Simulation summary

With r²SCAN, we obtain for BaSiI (space group I41/a) a theoretical band gap of 1.73 eV.
With r²SCAN, we obtain for hexagonal lanthanum oxysulfide (space group P-3m1) a specific heat at 300 K of 0.328 J/(g K).
Calculations on PdPtScTi (space group F-43m) with r²SCAN yield an electrons per atom (filled shells, Sc 3d) of 1.8, a band centre from the Fermi level (filled shells, Sc 3d) of -3.03 eV, an electrons per atom (filled shells, Ti 3d) of 2.8, a band centre from the Fermi level (filled shells, Ti 3d) of -2.22 eV, an electrons per atom (filled shells, Pd 4d) of 9.3 and a band centre from the Fermi level (filled shells, Pd 4d) of -3.79 eV.
With r²SCAN, we obtain for MnSiN2 (space group Pna21) (at 300 K) a median free path (heat carriers) of 500 nm, a median speed (heat carriers) of 4.3 km/s and a median lifetime (heat carriers) of 92 ps.
Calculations on a film of SiO2(10-10) [P3_221] on BiTaO4(010) [Pnna] with r2SCAN+rVV10 yield a shortest distance across of 1.63 Å.
With r²SCAN, we obtain for Ag8Al (space group C2/m) (remark: doubtful: it includes the strain energy of another functional's geometry) an energy of formation of -0.01 eV/atom.
With r²SCAN, we obtain for TiZn6Zr2 (space group P6/mmm) an electrons per atom (filled shells, Zr 4d) of 3.6, a band centre from the Fermi level (filled shells, Zr 4d) of -1.78 eV, an electrons per atom (filled shells, Ti 3d) of 3.2, a band centre from the Fermi level (filled shells, Ti 3d) of -1.29 eV, an electrons per atom (filled shells, Zn 3d) of 9.9 and a band centre from the Fermi level (filled shells, Zn 3d) of -7.26 eV.
Calculations on CoNb4Te4 (space group Pbam) with r2SCAN+rVV10 yield an electrons per atom (filled shells, Co 3d) of 7.6, a band centre from the Fermi level (filled shells, Co 3d) of -2.77 eV, an electrons per atom (filled shells, Nb 4d) of 4.3, a band centre from the Fermi level (filled shells, Nb 4d) of -2.41 eV, an electrons per atom (filled shells, Te 5s) of 1.8 and a band centre from the Fermi level (filled shells, Te 5s) of -11.29 eV.